Simulation summary

Al2ZrO5 (Cmcm), +1% biaxial strain in the (001) plane
functional: r²SCAN
longest distance from O to its first shell of neighbours: 2.211 Å
strain normal to the (001) plane: -1.079 %

C6H18BGaO (P2_1/c, monoclinic), at 0.5 GPa
functional: HSE06+D3
longest distance from O to its first shell of neighbours: 1.449 Å
change in volume: -4.389 %